Calculated properties

At the r²SCAN level, the 197Au Mössbauer spectrum of Pd6AuTe (palladium gold telluride) in No. 225 shows an Au Mössbauer ΔEQ of 0.00 mm/s.
At the r²SCAN level, the 197Au Mössbauer spectrum of LaAgAu2 intermetallic in No. 225 shows an Au Mössbauer ΔEQ of 0.00 mm/s.